Calculated properties

1. ScTi2N in Cmmm, (100) surface: the study of adsorption in HSE06 (starting from r2SCAN's structures) O adsorption energy (HSE06) -3.296 eV